DFT-r2SCAN run on LaFeSn₂ (P4/nmm, tetragonal) finished: net magnetic moment = 0.00 μB per formula unit
r²SCANh run on Sn15GeO32 (Fmmm) finished: magnetic moment per formula unit = 0.00 μB
HISS run on MnFeIr6Al4 (C2/m) (remark: another spin order may be lower) finished: net magnetic moment = 9.05 μB/formula unit
DFT (LDA) run on FeRu₃ (I4/mmm, tetragonal) finished: total spin moment = 0.00 μB per formula unit
DFT (LDA) run on RuFe (Pm3̄m, cubic) (remark: other calculations of this phase find no net moment) finished: magnetic moment per formula unit = 2.81 μB
DFT-HSE06 run on gallium ferrite (FeGaO₃) (R3̄, rhombohedral) finished: net magnetic moment = 0.00 μB per formula unit
DFT-r2SCAN run on BaLaAlO4 (I4mm) finished: magnetic moment = 0.00 μB/formula unit
r²SCAN+U run on Cr4SiS8 (F-43m) finished: total spin moment = 0.00 μB per formula unit
DFT-r2SCAN run on HgCoC₄N₄Se₄ (I4̄, tetragonal) (remark: doubtful: it relaxed to a cell whose proportions differ from the given one's by over 8%) finished: total magnetic moment = 3.00 μB per formula unit
DFT-r2SCAN run on CuMoF6 (P63/mmc) (remark: another spin order may be lower) finished: magnetic moment = 1.00 μB/formula unit
DFT-r2SCAN run on SrAg₈In₄ (I4/mmm, tetragonal) finished: total magnetic moment = 0.00 μB per formula unit
DFT (LDA) run on VMo2O8 (P-3m1) (remark: another spin order may be lower) finished: net moment = 0.94 μB/formula unit
DFT-r2SCAN run on K₅Ni₂Sn₅As₆ (P3m1, trigonal) finished: net magnetic moment = 0.00 μB per formula unit
AM05 run on SrReF₆ (R3̄m, rhombohedral) (remark: another spin order may be lower) finished: magnetic moment = 3.00 μB per formula unit
DFT (LDA) run on HgZnI₄ (I4̄, tetragonal) finished: magnetic moment = 0.00 μB per formula unit
rVV10 run on ZrMo₃S₅Te₃ (P3m1, trigonal) finished: net moment per formula unit = 0.47 μB